DFT results

According to HSE06, the point defect Bi_Sn (next to 4 In, 6 Mg and 2 Sn) in Sn₃In₂Mg₃ in No. 2 (site fraction 1/12) (remark: doubtful: the cells may differ in a second way, such as a distortion that only some of them made, so their differences needn't come from the stated change) has a substitution energy of -0.04 eV.

At the r²SCAN level, Pb substituting for W (site 2 of 2) in monoclinic WO3 in P21/c (1 in 8) (remark: doubtful: it includes the strain energy of another functional's geometry) shows a substitution energy of 9.94 eV.

At the MS-PBEl level, Zn substituting for Al (next to 12 Al) in NiAl7 in Fm-3m (1 in 28) (remark: doubtful: it includes the strain energy of another functional's geometry) shows a substitution energy of 0.20 eV.

According to r²SCAN, the point defect In_Au in Al₃AuSc₂ in No. 166 (site fraction 1/8) has a substitution energy of 1.37 eV.

At the WC level, the point defect Mg_Ga (site 1 of 4) in Ga₆P₂As₃Sb in No. 25 (site fraction 1/12) (remark: doubtful: it includes the strain energy of another functional's geometry) shows a substitution energy of 0.34 eV.

At the LDA level, F substituting for O (next to 2 Li and 1 Ta) in LiTaO3 in Cmcm (1 in 18) (remark: doubtful: it includes the strain energy of another functional's geometry) shows a substitution energy of 1.21 eV.

At the PBEsol level, the point defect Cu_Mg (site 2 of 2) in Sc₉Mg₃O₂ in No. 164 (site fraction 1/6) shows a substitution energy of 0.01 eV.

At the PBEsol level, the point defect O_N (site 3 of 4) in Ti₃Hf₃C₂N₄ in No. 99 (site fraction 1/16) (remark: doubtful) shows a substitution energy of -1.61 eV.

At the r2SCAN+rVV10 level, the point defect Ni_Fe in langasite-type Fe₃Sr₃Si₂SbO₁₄ (site fraction 1/6) (remark: not the ground state) shows a substitution energy of 2.11 eV.

At the r²SCAN level, the point defect Au_Cu in wurtz-stannite Cu₂MgSiSe₄ (site fraction 1/8) shows a substitution energy of 0.71 eV.

At the r2SCAN+SOC level, the point defect In_Pd (next to 4 Ca and 8 Pd) in Pd₆TaCa in No. 123 (site fraction 1/24) (remark: doubtful: it includes the strain energy of another functional's geometry) shows a substitution energy of 0.04 eV.

According to PBEsol, the point defect P_C (next to 1 H) in ZnC₄H₂O₄ in No. 15 (site fraction 1/16) has a substitution energy of 1.28 eV.